Simulation summary

r²SCAN+U gives AcGa4Mn3O12 (Im-3) an AFM–PM transition temperature T_N of 29 K, a molecular-field ordering temperature of 56 K, a Curie–Weiss temperature of -85 K, an energy span of the magnon dispersion of 7.6 meV and a maximum magnon velocity of 2.2 km s⁻¹.
r²SCAN+U predicts that Bi2FeInO6 (R3) has an AFM–PM transition temperature T_N of 10 K, a molecular-field ordering temperature of 29 K, a Curie–Weiss temperature of -79 K, an energy span of the magnon dispersion of 5.7 meV and a maximum magnon velocity of 3.5 km s⁻¹.